Calculated properties

NaCaScSe₃ (C2/m), As_Se center; the study of a defect (r2SCAN, along one configuration coordinate); width of the acceptor-related luminescence band at room temperature: 0.37 eV; total Huang-Rhys (HR) factor of the defect centre: 15.2